Task: estimate the DFT-PBEsol result for the barium molybdenum fluoride BaMoF6 [R-3].
Answer: unit-cell volume (hexagonal axes) 548.4 Å³ and number of formula units Z 3

Task: estimate the DFT-PBE result for AuCuSnBi intermetallic [P3m1].
Answer: conventional cell volume (4 atoms) 91.92 Å³

Q: What does MACE-MPA-0 (machine-learned potential) give for the yttrium lutetium oxide YLuO3 [R-3]?
A: The unit cell volume (hexagonal axes) is 427.5 Å³, the number of formula units Z is 6 and the volume per atom is 14.25 Å³.

Task: estimate the vdW-DF-cx result for hexagonal potassium antimonide.
Answer: unit-cell volume 338.2 Å³ and number of formula units Z 2

Q: What does DFT-PBEsol give for Sc2WNiOs4B2 [P4/mbm]?
A: The cell volume is 260.0 Å³ and the number of atoms in the cell is 20.

Q: What does PET-OMat-S (machine-learned potential) give for CsAu (cesium auride) [Pm-3m]?
A: The cell volume V is 83.67 Å³ and the number of formula units Z is 1.

Q: What does PET-OMat-S (machine-learned potential) give for Sn3SiC4 [P-43m]?
A: The cell volume V (8 atoms) is 117.7 Å³.

Task: estimate the DFT-r2SCAN result for Nb3Se5Cl7 [P21/m].
Answer: unit cell volume (30 atoms) 808.8 Å³ and volume per atom 26.96 Å³

Task: estimate the DFT (LDA) result for PdB3P3 [Amm2].
Answer: unit cell volume (14 atoms) 220.3 Å³

Task: estimate the MACE-MPA-0 (machine-learned potential) result for Li3TaSe2Te2 [Cmm2].
Answer: volume of the conventional unit cell (Z = 2) 540.8 Å³

Q: What does N12 give for TeO2 (tellurium dioxide) [Ima2]?
A: The unit cell volume is 403.5 Å³ and the number of formula units Z is 8.

Q: What does MACE-MPA-0 (machine-learned potential) give for SrBiNO2 [I4/mcm]?
A: The unit cell volume is 309.3 Å³ and the number of formula units Z is 4.

Q: What does DFT (LDA) give for MoZn2Ga intermetallic [P4/mmm]?
A: The cell volume V (4 atoms) is 54.92 Å³.

Task: estimate the DFT-r2SCAN result for the barium yttrium plutonium oxide BaYPuO6 [P-31c].
Answer: conventional cell volume 317.0 Å³ and number of formula units Z 2

Task: estimate the DFT-PBEsol result for BaHgPb intermetallic [P63/mmc].
Answer: unit cell volume (Z = 2) 201.4 Å³

Task: estimate the DFT-r2SCAN result for Ti8Mo4CN3 [P-3m1].
Answer: unit-cell volume (16 atoms) 210.5 Å³ and volume per atom 13.16 Å³

Task: estimate the DFT-r2SCAN result for Mo2CSi [Pmm2].
Answer: volume of the unit cell (4 atoms) 51.34 Å³

Task: estimate the DFT-PBEsol result for K2TlPO4 [Imm2].
Answer: cell volume V (16 atoms) 274.1 Å³

Task: estimate the DFT-PBE result for LiAlIr4O8 [F-43m].
Answer: volume of the unit cell (Z = 4) 634.6 Å³ and volume per atom 11.33 Å³

Q: What does vdW-DF2 give for KNaPtAs2 [Cmcm]?
A: The volume of the unit cell is 545.8 Å³ and the number of formula units Z is 4.

Task: estimate the DFT-PBEsol result for the barium lead telluride BaPb3Te4 [Cmmm].
Answer: unit cell volume (16 atoms) 568.8 Å³

Task: estimate the DFT-r2SCAN result for the copper arsenide CuAs [P63/mmc].
Answer: conventional cell volume (Z = 2) 63.12 Å³

Task: estimate the DFT-r2SCAN result for the strontium zirconium oxide SrZrO2 [R3m].
Answer: cell volume V (hexagonal axes) 229.8 Å³ and number of atoms in the cell 12

Q: What does DFT-PBEsol give for LaIn3 intermetallic [Pm-3m]?
A: The volume of the conventional unit cell is 104.1 Å³ and the number of formula units Z is 1.

Task: estimate the revPBE+D3 result for LaTi2Al20 [Fd-3m].
Answer: unit-cell volume 3019 Å³ and number of atoms in the cell 184

Q: What does r²SCAN+D3(BJ)-ATM give for In3AlNP3 [Cm]?
A: The conventional cell volume (Z = 2) is 336.0 Å³ and the volume per atom is 21.00 Å³.

Q: What does r²SCANh give for YBi16Sc15O48 [R3]?
A: The unit cell volume (hexagonal axes) is 3343 Å³ and the number of formula units Z is 3.

Q: What does DFT-r2SCAN give for KHgSbTe3 [Pmn21]?
A: The cell volume is 937.4 Å³ and the number of formula units Z is 4.

Task: estimate the DFT-r2SCAN result for the copper zinc arsenide Cu14ZnAs [Amm2].
Answer: unit cell volume (32 atoms) 381.1 Å³

Q: What does DFT-PBE give for the indium gallium oxide InGaO3 [R32]?
A: The unit cell volume (hexagonal axes, 30 atoms) is 349.4 Å³.

Task: estimate the r²SCANh result for chalcopyrite-type NaPN2.
Answer: cell volume V (Z = 4) 170.6 Å³

Q: What does DFT-r2SCAN give for ScCoPdAl intermetallic [F-43m]?
A: The cell volume (Z = 4) is 238.2 Å³.